Al2B24C in Pnn2 by r2SCAN => density of states at the Fermi level 0.16 per eV per atom